Simulation summary

compound  space group  method  limiting efficiency of a 0.5-micrometre-thick solar cell based on the direct absorption spectrum [%]
K2UMoO6  I4/mmm  r²SCAN+U shifted to the HSE06 gap  22.1